Simulation summary

Pd5Al3 (Pbam) by r²SCAN => nearest neighbours (Pd–Al) 2.50 Å
Mg4CrPd15 (P4/mmm, tetragonal) by r²SCAN => nearest neighbours (Cr–Pd) 2.75 Å, nearest neighbours (Pd–Pd) 2.75 Å, nearest neighbours (Mg–Pd) 2.77 Å
Ba3La2UP6 (C2/m, monoclinic) by r²SCAN+rVV10 => nearest neighbours (U–P) 2.72 Å, nearest neighbours (La–P) 3.01 Å, nearest neighbours (Ba–P) 3.21 Å
Sr6BiO8 (Fm-3m, cubic) by r²SCAN => nearest neighbours (Bi–O) 2.27 Å, nearest neighbours (Sr–O) 2.56 Å
YCuSeS (P3m1, trigonal) by r²SCAN => nearest neighbours (Cu–S) 2.28 Å, nearest neighbours (Cu–Se) 2.46 Å, nearest neighbours (Y–S) 2.69 Å
Rb2TcBr4F2 (C2/m, monoclinic) by r²SCAN+rVV10 => nearest neighbours (Tc–F) 1.94 Å, nearest neighbours (Tc–Br) 2.52 Å, nearest neighbours (Rb–F) 2.83 Å
Ni3Pt (Pmmm, orthorhombic) by r²SCAN => nearest neighbours (Ni–Ni) 2.41 Å, nearest neighbours (Ni–Pt) 2.57 Å
Rb3TiF7 (P4/mbm) by r²SCAN => nearest neighbours (Ti–F) 1.87 Å, nearest neighbours (Rb–F) 2.77 Å
Zr2NiSb2 (P63/mmc, hexagonal) by r²SCAN => nearest neighbours (Ni–Sb) 2.44 Å, nearest neighbours (Zr–Sb) 2.90 Å
CsK2CeI6 (R3, rhombohedral) by r²SCAN+U => nearest neighbours (Ce–I) 3.17 Å, nearest neighbours (K–I) 3.46 Å, nearest neighbours (Cs–I) 3.76 Å
Ca2Cu3GaAl4 (P-4m2, tetragonal) by r²SCAN => nearest neighbours (Cu–Al) 2.43 Å, nearest neighbours (Ga–Al) 2.55 Å, nearest neighbours (Ca–Al) 3.17 Å
(XeF2)(N2O4) (P-1) by r²SCAN+rVV10 => nearest neighbours (N–O) 1.19 Å, nearest neighbours (Xe–F) 2.01 Å
TlEuMo2O8 (P4/nnc, tetragonal) by r²SCAN => nearest neighbours (Mo–O) 1.77 Å, nearest neighbours (Eu–O) 2.42 Å, nearest neighbours (Tl–O) 3.02 Å
KRaGdWO6 (F-43m) by r²SCAN => nearest neighbours (W–O) 1.93 Å, nearest neighbours (Gd–O) 2.29 Å, nearest neighbours (K–O) 2.99 Å, nearest neighbours (Ra–O) 2.99 Å
RuPdPt6 (P4/mmm, tetragonal) by r²SCAN => nearest neighbours (Pt–Pt) 2.75 Å, nearest neighbours (Ru–Pt) 2.75 Å, nearest neighbours (Pd–Pt) 2.78 Å
CsCmSiS4 (Pnma) by r²SCAN+rVV10 => nearest neighbours (Si–S) 2.10 Å, nearest neighbours (Cm–S) 2.80 Å, nearest neighbours (Cs–S) 3.41 Å